SrInSiH (space group P3m1) was studied in HSE06, where its volume of the conventional unit cell equals 85.76 Å³ and its number of formula units Z equals 1.

Within r²SCAN, Ag₂TaSbO₆ (space group R3̄, rhombohedral) is found to have a unit cell volume (hexagonal axes, Z = 3) of 358.5 Å³.

Pd₂AgRu (space group Fm3̄m, cubic) was studied in GGA-PBEsol, where its unit cell volume equals 241.5 Å³ and its number of formula units Z equals 4.

Hf3S5Te (space group P31m) was studied in LDA, where its unit cell volume equals 203.4 Å³ and its number of atoms in the cell equals 9.

Within r²SCAN, TiRuRhAl (space group Imm2, orthorhombic) is found to have a unit-cell volume of 110.6 Å³ and a number of formula units Z of 2.

Pt₅Cu (space group Amm2, orthorhombic) was studied in r²SCAN, where its unit-cell volume (12 atoms) equals 178.6 Å³.

Within r²SCAN, Lu2SO2 (space group Ima2) is found to have a unit cell volume (Z = 4) of 326.5 Å³ and a volume per atom of 16.33 Å³.

Cd₆ZnS₇ (space group Cm, monoclinic) was studied in PET-OMAD-S (machine-learned potential), where its volume of the conventional unit cell equals 668.1 Å³ and its number of formula units Z equals 2.